First-principles data

Mn4 P2 Se1 [I4̄m2, tetragonal] by r²SCAN+rVV10 => magnetic moment 0.0 μB/atom